formula & symmetry & method & remark & result \\
\hline
InGaB3As5 & Cm & PET-MAD-S 1.6 (machine-learned potential) & - & cell volume V 354.0 Å³; number of formula units Z 2; volume per atom 17.70 Å³ \\
MgAgZnSn & F-43m & PET-OMAD-S (machine-learned potential) & - & cell volume V 305.8 Å³; number of atoms in the cell 16; volume per atom 19.11 Å³ \\
SrCuSeF & P4/nmm & r²SCAN+rVV10 & - & cell volume V 142.6 Å³; number of formula units Z 2 \\
inverse Heusler Mn2NiSi & - & PBE & not the ground state & cell volume V (16 atoms) 181.6 Å³ \\
Nb6W & C2/m & PBEsol & - & cell volume V (14 atoms) 240.7 Å³ \\
Lu3V7WSiO24 & P1 & HSE06 & - & cell volume V (Z = 1) 410.4 Å³ \\
CsAgCaTe2 & I-4m2 & PBEsol & - & cell volume V 353.3 Å³; number of atoms in the cell 10 \\
HfWN2 & C2/m & rev-vdW-DF2 & - & cell volume V 260.9 Å³; number of atoms in the cell 24; volume per atom 10.87 Å³ \\
Zr2ZnIn & P4/mmm & HSE06 & - & cell volume V (Z = 1) 80.56 Å³; volume per atom 20.14 Å³ \\
Cs3Ba2As2I & P4/nmm & PBE & - & cell volume V 815.5 Å³; number of formula units Z 2 \\
rhombohedral YOF & - & LDA & - & cell volume V (hexagonal axes, 18 atoms) 221.7 Å³ \\
GeSi5 & C222 & PBEsol & - & cell volume V 490.7 Å³; number of atoms in the cell 24; volume per atom 20.45 Å³ \\
Sc2Rh3Cd2 & I4/mmm & r2SCAN & - & cell volume V (Z = 2) 239.3 Å³; volume per atom 17.09 Å³ \\
PdIn2 & P4/mmm & r2SCAN & - & cell volume V (Z = 1) 63.85 Å³; volume per atom 21.28 Å³ \\
CdMnZnS3 & Imm2 & PBEsol & - & cell volume V (12 atoms) 252.9 Å³ \\
ordered W0.5Mo0.5Te2 & P-3m1 & vdW-DF-cx & - & cell volume V 304.8 Å³; number of atoms in the cell 12 \\
LiYZrO4 & Pbcm & r2SCAN & - & cell volume V 363.7 Å³; number of formula units Z 4 \\
Al3N2As & P6_3mc & PBEsol & - & cell volume V (Z = 2) 165.4 Å³; volume per atom 13.78 Å³ \\
Nb3Cu & Pm-3n & mBEEF & - & cell volume V (Z = 2) 130.0 Å³; volume per atom 16.25 Å³ \\
anti-Ruddlesden-Popper Sr4Sb2O & I4/mmm & r2SCAN & - & cell volume V 431.0 Å³; number of formula units Z 2; volume per atom 30.78 Å³ \\
Ba2SbCl & R-3m & r²SCAN+rVV10 & - & cell volume V (hexagonal axes) 467.2 Å³; number of atoms in the cell 12 \\
RbKAu2C4 & I4/mmm & PET-OMat-S+D3(BJ) (machine-learned potential) & - & cell volume V 398.4 Å³; number of formula units Z 2 \\
rock-salt TaN & - & revTPSS & - & cell volume V 84.64 Å³; number of formula units Z 4; volume per atom 10.58 Å³ \\
NbWCl6 & C2 & r²SCAN+U+rVV10 & - & cell volume V (16 atoms) 371.7 Å³ \\